Computed values

When SrAuTeF in P4/nmm is calculated with CAM-B3LYP, the unit cell volume is 183.0 Å³ and the number of formula units Z is 2.
When CsK2Bi2Ta3O12 in C2/m is calculated with r2SCAN meta-GGA, the unit cell volume (Z = 2) is 761.2 Å³ and the volume per atom is 19.03 Å³.
When C$_6$Br$_6$ in P2$_1$/c is calculated with PET-MAD-S 1.6+D3(BJ) (machine-learned potential), the unit cell volume is 518.0 Å³, the number of atoms in the cell is 24 and the volume per atom is 21.58 Å³.
When CuAgHgGeS$_3$Te in P1 is calculated with HSE12s, the unit cell volume (8 atoms) is 189.8 Å³ and the volume per atom is 23.72 Å³.
We ran HSE12s+SOC on CaLaTi$_2$O$_6$ in R32 and found that its unit cell volume (hexagonal axes) is 345.5 Å³ and its number of atoms in the cell is 30.
When InHCl in I4/mmm is calculated with PET-MAD-S 1.6 (machine-learned potential), the unit cell volume is 304.7 Å³, the number of atoms in the cell is 12 and the volume per atom is 25.39 Å³.
We ran HSE06 hybrid DFT on AlInTe$_2$ in I222 and found that its unit cell volume is 488.9 Å³ and its number of atoms in the cell is 16.
When CoCuAl2 in Pmn21 is calculated with PET-OMat-S (machine-learned potential), the unit cell volume (Z = 2) is 100.7 Å³.